First-principles data

When AuC4N3 (No. 11) is calculated with r2SCAN+D4, the net moment is 0.00 μB/formula unit.
When LuCo5 (No. 191) is calculated with PBEsol, the total magnetic moment per formula unit is 6.92 μB.
We ran PBE on ScCoAl (No. 63) and found that its total magnetic moment per formula unit is 0.00 μB.
When ZrFe4Rh (No. 216) is calculated with r2SCAN, the total spin moment is 10.6 μB per formula unit.
We ran r2SCAN on NaInSi2O6 clinopyroxene and found that its total magnetic moment is 0.00 μB per formula unit.
We ran r2SCAN on LiZn2AlS4 (No. 82) and found that its total spin moment per formula unit is 0.00 μB.
We ran r2SCAN+rVV10 on Cs2MnZnAs2 (No. 49) and found that its magnetic moment per formula unit is 0.00 μB.
When Ti2Ni9Pt (No. 123) is calculated with r2SCAN, the net moment per formula unit is 1.46 μB.